r²SCAN predicts that lithium sulfate (#70) has a unit-cell volume of 561.1 Å³ and a number of atoms in the cell of 56. r²SCAN gives La₁₁Cr₄ThN₂₀ (#75) a unit-cell volume (Z = 1) of 532.8 Å³. GGA-PBEsol predicts that Mo3Cd (Pm-3n) has a unit-cell volume of 127.5 Å³, a number of formula units Z of 2 and a volume per atom of 15.94 Å³. r²SCAN gives Ti₃Ir₂AgGaAl₂ (#38) a unit-cell volume of 277.8 Å³ and a number of atoms in the cell of 18. PET-OMat-S (machine-learned potential) gives AlTaNb₂W₄ (#12) a unit-cell volume of 268.6 Å³, a number of atoms in the cell of 16 and a volume per atom of 16.79 Å³. PET-OMAD-S (machine-learned potential) predicts that CdZnO₂ (#160) has a unit-cell volume (hexagonal axes) of 165.8 Å³, a number of formula units Z of 3 and a volume per atom of 13.81 Å³. r²SCAN gives MnCo₂Rh₆ (#162) a unit-cell volume of 118.4 Å³ and a number of atoms in the cell of 9. r²SCAN gives double perovskite Ba₂SmSbO₆ a unit-cell volume (40 atoms) of 622.0 Å³. vdW-DF2 predicts that NaFeO2 (Pna21) has a unit-cell volume (16 atoms) of 226.4 Å³ and a volume per atom of 14.15 Å³. MACE-MPA-0 (machine-learned potential) predicts that BeCdSn2As4 (I-42m) has a unit-cell volume of 411.7 Å³ and a number of formula units Z of 2. rev-vdW-DF2 predicts that (CH₅N)(S₆)₂ (#1) has a unit-cell volume of 343.1 Å³, a number of atoms in the cell of 19 and a volume per atom of 18.06 Å³. GGA-PBEsol predicts that Sc₂FeAlO₆ (#12) has a unit-cell volume (Z = 2) of 202.6 Å³ and a volume per atom of 10.13 Å³. r²SCAN predicts that Mg₃In₂Si₃O₁₂ (#14) has a unit-cell volume (80 atoms) of 919.2 Å³. MACE-MPA-0 (machine-learned potential) gives ordered Hf₀.₅Zr₀.₅O₂ (#7) a unit-cell volume of 138.5 Å³, a number of atoms in the cell of 12 and a volume per atom of 11.54 Å³. MACE-MPA-0 (machine-learned potential) gives HfSiC₂ (#186) (remark: doubtful: it relaxed to a cell whose proportions differ from the given one's by over 8%) a unit-cell volume of 104.4 Å³ and a number of formula units Z of 2. r²SCAN predicts that neptunium (#62) has a unit-cell volume of 145.3 Å³ and a number of atoms in the cell of 8.